orthorhombic HgCd₂Te₂Se (Cmc2₁), hydrogen interstitial defect / HSE06 / transition level ε(+1/0) measured from the VBM: 1.01 eV / donor ionization energy (+1/0): 0.00 eV